triclinic La5YSc2O12 (space group #1) was studied in MACE-MPA-0 (machine-learned potential), where its unit cell volume equals 325.5 Å³ and its number of atoms in the cell equals 20.
tetragonal HfAlSe (space group #129) was studied in HSE, where its unit cell volume (Z = 2) equals 115.5 Å³ and its volume per atom equals 19.25 Å³.
Ag18Bi5WSe18 (space group P3) was studied in r2SCAN+rVV10, where its unit cell volume (42 atoms) equals 973.6 Å³.
cubic RbCsHgTe (space group #216) was studied in AM05, where its unit cell volume (16 atoms) equals 651.8 Å³.
Within rVV10, monoclinic Al5GaTe6 (space group #8) is found to have a unit cell volume of 766.1 Å³ and a number of formula units Z of 2.
orthorhombic Fr2NaGaCl3F3 (space group #42) was studied in GGA-PBEsol, where its unit cell volume (40 atoms) equals 959.5 Å³.
Within HSE, cubic BaCaNiSbO6 (space group #216) is found to have a unit cell volume of 483.5 Å³, a number of formula units Z of 4 and a volume per atom of 12.09 Å³.
CaO (calcium oxide) was studied in rigid-ion Morse (force field), where its unit cell volume (8 atoms) equals 108.9 Å³.
orthorhombic Ca8Mg3Zn3 (space group #38) was studied in MACE-MPA-0 (machine-learned potential), where its unit cell volume equals 849.9 Å³ and its number of formula units Z equals 2.
cubic HfMnRu2 (space group #225) was studied in r²SCAN, where its unit cell volume (Z = 4) equals 244.6 Å³ and its volume per atom equals 15.29 Å³.
Within GGA-PBEsol, orthorhombic Sr2HgPAs (space group #36) is found to have a unit cell volume (Z = 4) of 541.3 Å³.
Within GGA-PBEsol, tetragonal Cs3TlF6 (space group #139) is found to have a unit cell volume of 485.6 Å³ and a number of formula units Z of 2.
Within PET-OMat-S (machine-learned potential), monoclinic Be2PdZnAl2 (space group #6) is found to have a unit cell volume of 174.0 Å³ and a number of formula units Z of 2.
Within r2SCAN+rVV10, monoclinic Mg3Rh2Sb4 (space group #9) is found to have a unit cell volume (Z = 4) of 807.1 Å³ and a volume per atom of 22.42 Å³.
Ga4NP3 (space group P3m1) was studied in r2SCAN+rVV10, where its unit cell volume equals 142.5 Å³ and its number of atoms in the cell equals 8.
tetragonal PaRuPd2 (space group #123) was studied in GGA-PBEsol, where its unit cell volume (Z = 1) equals 66.00 Å³.